First-principles data

Q: What does r2SCAN+rVV10 with HSE06 band edges give for N substituting for S in Sb4Se3S3 (#26) (2b (0.5 0.45 0.27), allowed μi giving the lowest defect E_form)?
A: The E_f(q = +3, EF = E_VBM) is 1.92 eV, the E_f(q = +1, EF = E_VBM) is 2.76 eV and the E_f(q = -1, EF = E_VBM) is 3.05 eV.

Task: estimate the r2SCAN with HSE06 band edges result for interstitial Fe in diamond cubic Si (#227) (growth conditions giving the lowest defect formation energy).
Answer: E_f(q = +2, EF = E_VBM) 2.10 eV, E_f(q = +1, EF = E_VBM) 1.91 eV, E_f(q = 0, EF = E_VBM) 2.37 eV and E_f(q = -1, EF = E_VBM) 3.96 eV

Q: What does r2SCAN with HSE06 band edges give for Co on the Sc site in Sm2CoScO6 (#14) (growth conditions giving the lowest defect formation energy)?
A: The E_f(q = 0, EF = E_VBM) is 0.19 eV, the E_f(q = -1, EF = E_VBM) is 2.23 eV and the E_f(q = -2, EF = E_VBM) is 5.83 eV.

Q: What does r2SCAN with HSE06 band edges give for O substituting for F in K2GeF6 (#164) (growth conditions giving the lowest defect formation energy)?
A: The E_f(q = 0, EF = E_VBM) is 1.75 eV and the E_f(q = -1, EF = E_VBM) is 6.56 eV.

Task: estimate the r2SCAN+rVV10 with HSE06 band edges result for Al substituting for Si in Ac3Si2S8I (#15) (growth conditions giving the lowest defect formation energy) (remark: further charges may be stable).
Answer: E_f(q = +1, EF = E_VBM) 0.14 eV and E_f(q = -1, EF = E_VBM) 1.87 eV

Q: What does r2SCAN with HSE06 band edges give for S on the P site in CuGePS (#160) (growth conditions giving the lowest defect formation energy)?
A: The E_f(q = +1, EF = E_VBM) is 0.80 eV, the E_f(q = 0, EF = E_VBM) is 1.29 eV and the E_f(q = -1, EF = E_VBM) is 2.00 eV.

Q: What does r2SCAN+rVV10 with HSE06 band edges give for a vacant P site in CdInPS (#160) (growth conditions giving the lowest defect formation energy) (remark: further charges may be stable)?
A: The E_f(q = +3, EF = E_VBM) is 0.76 eV, the E_f(q = +2, EF = E_VBM) is 1.22 eV, the E_f(q = +1, EF = E_VBM) is 1.15 eV, the E_f(q = 0, EF = E_VBM) is 2.18 eV and the E_f(q = -1, EF = E_VBM) is 3.40 eV.

Task: estimate the r2SCAN+rVV10 with HSE06 band edges result for N substituting for Te in Cu2MgGeTe4 (#121) (growth conditions giving the lowest defect formation energy).
Answer: E_f(q = 0, EF = E_VBM) 2.81 eV and E_f(q = -1, EF = E_VBM) 2.86 eV

Q: What does r2SCAN with HSE06 band edges give for S substituting for F in BiB2O4F (#145) (growth conditions giving the lowest defect formation energy)?
A: The E_f(q = +3, EF = E_VBM) is -1.38 eV, the E_f(q = +1, EF = E_VBM) is 1.00 eV, the E_f(q = 0, EF = E_VBM) is 2.67 eV and the E_f(q = -1, EF = E_VBM) is 5.04 eV.

Task: estimate the r2SCAN+rVV10 with HSE06 band edges result for interstitial H in Al4Sb3As (#215) (growth conditions giving the lowest defect formation energy).
Answer: E_f(q = +1, EF = E_VBM) 1.35 eV and E_f(q = -1, EF = E_VBM) 2.46 eV

Q: What does r2SCAN with HSE06 band edges give for Cu on the Hg site in stannite-type Cu2HgSnS4 (growth conditions giving the lowest defect formation energy)?
A: The E_f(q = 0, EF = E_VBM) is 0.68 eV and the E_f(q = -1, EF = E_VBM) is 0.71 eV.

Task: estimate the r2SCAN+rVV10 with HSE06 band edges result for Te vacancy in MgHg2Te3 (Cc) (site 4a at 0.37 0.08 0.13, in the growth that favours it most) (remark: further charges may be stable).
Answer: E_f(q = +2, EF = E_VBM) 0.45 eV and E_f(q = 0, EF = E_VBM) 1.38 eV

Q: What does r2SCAN with HSE06 band edges give for an O self-interstitial in SnGeO4 (#109) (growth conditions giving the lowest defect formation energy) (remark: further charges may be stable)?
A: The E_f(q = 0, EF = E_VBM) is 3.65 eV, the E_f(q = -1, EF = E_VBM) is 7.09 eV and the E_f(q = -2, EF = E_VBM) is 10.43 eV.

Q: What does r2SCAN with HSE06 band edges give for a Ta self-interstitial in Ca4Ta2O9 (#14) (growth conditions giving the lowest defect formation energy)?
A: The E_f(q = +4, EF = E_VBM) is -10.48 eV, the E_f(q = +2, EF = E_VBM) is -1.41 eV and the E_f(q = +1, EF = E_VBM) is 2.91 eV.

Q: What does r2SCAN with HSE06 band edges give for Pd on the Mg site in MgPdPt2O6 (#65) (μi fixed by the host's decomposition phases)?
A: The E_f(q = 0, EF = E_VBM) is 1.08 eV and the E_f(q = -1, EF = E_VBM) is 2.90 eV.

Q: What does r2SCAN with HSE06 band edges give for Li substituting for Mg in Bi6MgO8(SO4)2 (#5) (growth conditions giving the lowest defect formation energy)?
A: The E_f(q = +1, EF = E_VBM) is 0.47 eV, the E_f(q = 0, EF = E_VBM) is 1.07 eV and the E_f(q = -1, EF = E_VBM) is 2.02 eV.